r²SCAN+rVV10 run on La₃PS₆ [Cmc2₁] finished: calculated least direct gap slope with log volume = 2.25 eV, hydrostatic bulk modulus = 47.3 GPa
r²SCAN+rVV10 run on C₁₈H₂₄CuN₂O₁₂ [P-1] finished: calculated least direct gap slope with log volume = -1.49 eV, hydrostatic bulk modulus = 16.9 GPa
r2SCAN run on bismuth tetroxide [Pnna] finished: calculated least direct gap slope with log volume = -4.19 eV, hydrostatic bulk modulus = 87.5 GPa
r²SCAN+rVV10 run on SnS2 [R-3m] finished: calculated least direct gap slope with log volume = 2.21 eV, hydrostatic bulk modulus = 18.5 GPa; vs measured: SnS2 (berndtite, P-3m1): bulk modulus = 29 GPa (single crystal, linear P-V fit to 5 GPa, static compression)
r2SCAN run on glaserite-type K₁.₅Na₀.₅SeO₄ [P-3m1] finished: calculated least direct gap slope with log volume = -2.07 eV, hydrostatic bulk modulus = 34.2 GPa
r²SCAN+rVV10 run on zirconium(IV) selenide [I4/m] finished: calculated least direct gap slope with log volume = 3.59 eV, hydrostatic bulk modulus = 37.5 GPa